Simulation summary

r²SCAN+SOC gives Ca5In in C2/m a unit-cell volume (12 atoms) of 449.7 Å³.

HSEsol gives Mg2WO5 in Cmcm a volume of the unit cell (32 atoms) of 376.0 Å³ and a volume per atom of 11.75 Å³.

DFT-PBEsol predicts that Nb2HfO6 in P42/mnm has a unit cell volume of 214.6 Å³ and a number of atoms in the cell of 18.

MACE-MPA-0 (machine-learned potential) predicts that Mg3AgCu2 in P4/mmm has a conventional cell volume of 99.43 Å³ and a number of atoms in the cell of 6.

PBE+D3 predicts that KLaO2 in R-3m has a unit cell volume (hexagonal axes, 12 atoms) of 223.1 Å³ and a volume per atom of 18.59 Å³.

PET-MAD-S 1.6 (machine-learned potential) predicts that ordered In0.8Al0.2As0.8Sb0.2 in R3m has a cell volume (hexagonal axes) of 853.7 Å³ and a number of atoms in the cell of 30.

vdW-DF3-opt2 predicts that SrLaPt2P2 in P-3m1 has a cell volume (Z = 1) of 128.2 Å³ and a volume per atom of 21.37 Å³.

r²SCAN+rVV10 predicts that La2MnGaO6 in P21/c has a unit cell volume of 238.4 Å³ and a number of atoms in the cell of 20.

DFT-PBEsol predicts that IrO2 in P42/mnm has a conventional cell volume of 63.06 Å³ and a number of formula units Z of 2.

PET-MAD-S 1.6 (machine-learned potential) predicts that KBeP in P-6m2 has a conventional cell volume of 62.16 Å³, a number of atoms in the cell of 3 and a volume per atom of 20.72 Å³.

DFT-r2SCAN gives WMo3O8 in Immm a unit cell volume of 265.6 Å³, a number of formula units Z of 2 and a volume per atom of 11.07 Å³.

DFT-r2SCAN predicts that Ti2AlSi3 in Amm2 has a unit cell volume (12 atoms) of 174.4 Å³.

DFT-r2SCAN gives RbCuO2 in P21/m a volume of the conventional unit cell (8 atoms) of 156.0 Å³ and a volume per atom of 19.50 Å³.

MACE-MPA-0 (machine-learned potential) predicts that NbRuCu in I4mm has a unit cell volume (Z = 2) of 89.28 Å³.

DFT-HSE06 gives Li3UN3 in P-31m a volume of the unit cell of 159.5 Å³ and a number of formula units Z of 2.

BLYP predicts that w-AlN has a unit-cell volume of 43.22 Å³ and a number of atoms in the cell of 4.

EAM (force field) predicts that CoPd2Ni2 in I4mm has a unit cell volume (Z = 2) of 127.3 Å³.

DFT-r2SCAN gives Pt6Cu5Al in Cmmm a unit cell volume of 325.0 Å³, a number of atoms in the cell of 24 and a volume per atom of 13.54 Å³.

DFT (LDA) predicts that Cu8Se3O in F-43m has a unit-cell volume (48 atoms) of 921.8 Å³.

DFT-PBEsol gives ZrCo6Si6 in P6/mmm a cell volume of 152.2 Å³, a number of atoms in the cell of 13 and a volume per atom of 11.71 Å³.

MACE-MPA-0 (machine-learned potential) gives Ba2Pt3 in R-3m a unit cell volume (hexagonal axes, Z = 3) of 436.8 Å³.

DFT-HSE06 gives Na2YScTe4 in P2/m a conventional cell volume of 242.4 Å³, a number of formula units Z of 1 and a volume per atom of 30.30 Å³.

SevenNet-l3i5 (machine-learned potential) predicts that HfZr6TiN8 in P2/m has a unit cell volume of 190.4 Å³ and a number of formula units Z of 1.

r²SCAN+rVV10 predicts that MgSiO2(CO3) in Pc has a unit-cell volume (32 atoms) of 327.0 Å³ and a volume per atom of 10.22 Å³.

DFT-r2SCAN predicts that SrAg2S2 in I41/amd has a unit cell volume of 478.2 Å³ and a number of formula units Z of 4.

r²SCAN+rVV10 gives ordered MoTaS2.5Te1.5 in P3m1 a cell volume V of 256.1 Å³ and a number of atoms in the cell of 12.

DFT-HSE06 gives ZnAl2O4 spinel in Fd-3m a unit-cell volume of 527.5 Å³ and a number of formula units Z of 8.

r²SCAN+rVV10 predicts that AgCm2Cl8 in C2/m has a cell volume V of 523.8 Å³ and a number of atoms in the cell of 22.

PET-OMAD-S (machine-learned potential) predicts that InAl2Sb3 in P3m1 has a conventional cell volume (6 atoms) of 185.0 Å³.

DFT-PBEsol predicts that Sc3CuGa3Ge2 in P-62m has a unit cell volume (9 atoms) of 150.8 Å³.

DFT-r2SCAN gives YPt2B2C in I4/mmm a volume of the conventional unit cell of 154.2 Å³, a number of atoms in the cell of 12 and a volume per atom of 12.85 Å³.

DFT-PBEsol predicts that CoAgCu in Imm2 has a volume of the unit cell (Z = 2) of 77.48 Å³.